First-principles data

DFT-r2SCAN predicts that W$_2$Fe$_3$Si (P6$_3$/mmc) has a log moment slope with log volume of 1.29 and a hydrostatic bulk modulus of 237 GPa.

DFT-r2SCAN gives ScMnB$_4$ (Pbam) a log moment slope with log volume of 2.20 and a hydrostatic bulk modulus of 216 GPa.

DFT-r2SCAN predicts that ScHfNb (P4/nmm) has a log moment slope with log volume of 0.38 and a hydrostatic bulk modulus of 90.2 GPa.

DFT-r2SCAN gives Ca5Ag2Bi (I4/mcm) a log moment slope with log volume of -0.64 and a hydrostatic bulk modulus of 32.0 GPa.

DFT-r2SCAN predicts that Sr$_7$Ru$_6$O$_{21}$ (R3) has a log moment slope with log volume of 0.39 and a hydrostatic bulk modulus of 143 GPa.

DFT-r2SCAN gives TiTa$_2$W (P4/mmm) a log moment slope with log volume of 4.80 and a hydrostatic bulk modulus of 195 GPa.

DFT-r2SCAN predicts that Mo$_2$CrIr$_5$ (Amm2) has a log moment slope with log volume of 2.94 and a hydrostatic bulk modulus of 315 GPa.

DFT-r2SCAN gives Y$_3$Co$_3$Zn (Cmcm) a log moment slope with log volume of 1.50 and a hydrostatic bulk modulus of 82.9 GPa.

DFT-r2SCAN predicts that Zr6GaSn (Pm-3) has a log moment slope with log volume of -0.37 and a hydrostatic bulk modulus of 105 GPa.

DFT-r2SCAN predicts that Sc$_5$CoZn$_4$ (P4/mmm) has a log moment slope with log volume of 1.28 and a hydrostatic bulk modulus of 84.4 GPa.

r2SCAN+rVV10 predicts that Ba$_8$RhN$_2$ (C2/m) has a log moment slope with log volume of -0.51 and a hydrostatic bulk modulus of 7.7 GPa.

DFT-r2SCAN predicts that Mn$_2$SiB$_2$ (Cmmm) has a log moment slope with log volume of 2.13 and a hydrostatic bulk modulus of 161 GPa.

DFT-r2SCAN gives MnV$_3$S$_8$ (P6$_3$mc) a log moment slope with log volume of 1.18 and a hydrostatic bulk modulus of 57.9 GPa.

DFT-r2SCAN predicts that ScRuCu2 (P4/mmm) has a log moment slope with log volume of 4.16 and a hydrostatic bulk modulus of 149 GPa.

DFT-r2SCAN predicts that HfNi$_4$Pd (F$\bar{4}$3m) has a log moment slope with log volume of 2.50 and a hydrostatic bulk modulus of 208 GPa.

DFT-r2SCAN gives Ti$_2$MoMn$_3$ (P4/mmm) a log moment slope with log volume of 6.73 and a hydrostatic bulk modulus of 192 GPa.

r2SCAN+rVV10 gives In$_2$CrZr$_2$Se$_6$ (C2/m) a log moment slope with log volume of 0.14 and a hydrostatic bulk modulus of 35.2 GPa.

DFT-r2SCAN predicts that AgPtIrO$_6$ (P$\bar{3}$1c) has a log moment slope with log volume of 1.10 and a hydrostatic bulk modulus of 84.1 GPa.

DFT-r2SCAN gives Ti$_4$InN (Cmcm) a log moment slope with log volume of 5.63 and a hydrostatic bulk modulus of 129 GPa.

DFT-r2SCAN predicts that La$_2$Co$_4$InGe$_3$ (P$\bar{4}$m2) has a log moment slope with log volume of 1.68 and a hydrostatic bulk modulus of 86.2 GPa.

DFT-r2SCAN predicts that EuCuAs (P6$_3$/mmc) has a log moment slope with log volume of 0.02 and a hydrostatic bulk modulus of 67.3 GPa.

DFT-r2SCAN predicts that MnNi$_9$Sb$_2$ (P4/mmm) has a log moment slope with log volume of 1.28 and a hydrostatic bulk modulus of 183 GPa.

DFT-r2SCAN gives FePt$_5$Sb (P4/mmm) a log moment slope with log volume of 0.38 and a hydrostatic bulk modulus of 201 GPa.

DFT-r2SCAN predicts that ZnPdGaO$_4$ (C2/m) has a log moment slope with log volume of 0.16 and a hydrostatic bulk modulus of 180 GPa.

DFT-r2SCAN gives Ti$_4$Cu$_2$In$_5$ (P2/m) a log moment slope with log volume of 2.92 and a hydrostatic bulk modulus of 99.0 GPa.

r2SCAN+rVV10 predicts that CuAsO3 (Pmma) has a log moment slope with log volume of -0.16 and a hydrostatic bulk modulus of 53.2 GPa.

DFT-r2SCAN gives NbCoZn$_2$ (F$\bar{4}$3m) a log moment slope with log volume of 4.66 and a hydrostatic bulk modulus of 151 GPa.

DFT-r2SCAN predicts that Ca$_2$CoIr$_3$Ge$_4$ (P$\bar{4}$m2) has a log moment slope with log volume of 13.9 and a hydrostatic bulk modulus of 129 GPa.

DFT-r2SCAN predicts that YCrFeSi$_2$ (I$\bar{4}$m2) has a log moment slope with log volume of 0.95 and a hydrostatic bulk modulus of 129 GPa.

DFT-r2SCAN predicts that WCrIr2 (Pmm2) has a log moment slope with log volume of 1.65 and a hydrostatic bulk modulus of 294 GPa.

DFT-r2SCAN gives CrPt$_5$As (P4/mmm) a log moment slope with log volume of 0.40 and a hydrostatic bulk modulus of 213 GPa.

DFT-r2SCAN predicts that TaWCr$_4$ (F$\bar{4}$3m) has a log moment slope with log volume of 13.3 and a hydrostatic bulk modulus of 275 GPa.